We ran G0W0 from r2SCAN, with spin-orbit coupling where it matters, averaged at 300 K, over all directions on Sn2CaO5 in Cmcm and found that its direction-averaged hole mass from G0W0 is 3.38 m0.